Within HSE06@PBE, ordered Ba<sub>0.5</sub>Sr<sub>0.5</sub>O (P-6m2) (-2% [11-20] uniaxial strain) is found to have a calculated energy band gap of 4.29 eV. Within HSE06, GaV<sub>4</sub>N<sub>2</sub>S (P-6m2) is found to have a calculated energy band gap of 0.00 eV. Within HSE06, Hg<sub>3</sub>TaSe<sub>2</sub>F<sub>6</sub> (C2/m) is found to have a calculated energy band gap of 0.55 eV. Within DD-RSH-CAM, Na<sub>2</sub>RbPS<sub>4</sub> (I-42m) is found to have a calculated energy band gap of 5.12 eV. potassium neodymium yttrium sulfide (K<sub>2</sub>NdYS<sub>4</sub>) (P2/m) was studied in r2SCAN+rVV10 (remark: 4f levels left out), where its calculated energy band gap equals 2.57 eV. NiSbSe (Pmn2<sub>1</sub>) was studied in HSE06, where its calculated energy band gap equals 0.00 eV. HfNbRuNi intermetallic (P4mm) was studied in HSE06, where its calculated energy band gap equals 0.00 eV. ordered Cd<sub>0.5</sub>Zn<sub>0.5</sub>S (Pna2<sub>1</sub>) was studied in LDA, where its calculated energy band gap equals 1.49 eV. Within r2SCAN+U+rVV10, cesium sodium manganese chloride (CsNaMnCl<sub>6</sub>) (P312) is found to have a calculated energy band gap of 1.45 eV. ordered ZnTe<sub>0.5</sub>S<sub>0.5</sub> (Cm) was studied in GW (G0W0@r2SCAN), where its calculated energy band gap equals 2.39 eV. Measurements on ZnTe0.5S0.5 (alloy) find a band gap of 2.36 eV. Within r2SCAN+D3(BJ), cesium sodium lanthanum iodide (CsNa<sub>2</sub>LaI<sub>6</sub>) (R3) is found to have a calculated energy band gap of 3.49 eV. dinickel boride (Ni<sub>2</sub>B) (I4/mcm) was studied in HSEsol, where its calculated energy band gap equals 0.00 eV. In the lab, it shows a band gap of 0 eV (metallic, no gap). Sr6SeS5 (C2/m) was studied in HSE06, where its calculated energy band gap equals 3.35 eV. rubidium sodium plutonium fluoride (RbNa<sub>2</sub>PuF<sub>6</sub>) (R3) was studied in HSE06, where its calculated energy band gap equals 3.76 eV. vacancy-ordered double perovskite Rb2SeBr6 (Fm-3m) was studied in HSE06, where its calculated energy band gap equals 2.66 eV. Within HSE06, VSiTe (P4/nmm) is found to have a calculated energy band gap of 0.00 eV.